Computed values

Sr3Ni2Al7 in R-3m was studied in r2SCAN meta-GGA, where its average Bader charge of Sr equals 1.23 e, its average Bader charge of Ni equals -2.40 e and its average Bader charge of Al equals 0.16 e.
Within HSE06 hybrid DFT, the (010) face of HNiOCl in R3m (8.1 Å film) is found to have a theoretical band-gap energy of 3.91 eV.
Within r²SCAN+rVV10, C12H13NOS in P21 is found to have an effective mass of electrons of 11.00 m_0.
Within r2SCAN meta-GGA, ScPd2AgGa2 in P-3m1 is found to have a Re(ε) at 633 nm of -9.1 and an imaginary dielectric function ε2(633 nm) of 11.